monoclinic GaInK₂S₃Se (#15) by DFT (r2SCAN) -> conventional cell volume 1764 Å³, number of formula units Z 8
orthorhombic HfN₄NbZr₂ (#25) by DFT (PBEsol) -> volume of the unit cell (Z = 1) 90.65 Å³
trigonal AgPt₂Sn₃Th₂Tm (#156) by HSEsol -> volume of the unit cell 223.7 Å³, number of formula units Z 1
monoclinic Ba₂GaZn₃ (#8) by DFT (r2SCAN) -> conventional cell volume 337.9 Å³, number of formula units Z 2
hexagonal Bi₂Hf₃S₃ (#189) by PET-OMAD-S (machine-learned potential) -> cell volume 186.6 Å³, number of formula units Z 1
rock-salt NaCl (Fm-3m) by SCAN -> unit cell volume (8 atoms) 171.7 Å³, volume per atom 21.46 Å³
orthorhombic indium monosulfide (#62) by DFT (PBEsol) -> conventional cell volume 186.2 Å³, number of atoms in the cell 8
CuAu-I ordered As₂GaIn by DFT (PBEsol) -> unit cell volume 101.6 Å³, number of formula units Z 1, volume per atom 25.39 Å³
tetragonal GaNi₅Ti₄ (#123) by PET-OMat-S (machine-learned potential) -> volume of the unit cell (10 atoms) 133.6 Å³, volume per atom 13.36 Å³
PtRhNiAl3 (P3m1) by DFT (PBEsol) -> unit cell volume (Z = 1) 78.93 Å³
rhombohedral GeSeSn₄Te₄ (#160) by DFT (r2SCAN) -> volume of the unit cell (hexagonal axes) 927.0 Å³, number of formula units Z 3, volume per atom 30.90 Å³
trigonal NbO₉Pb₄Ta (#158) by DFT (r2SCAN) -> unit-cell volume (Z = 2) 502.3 Å³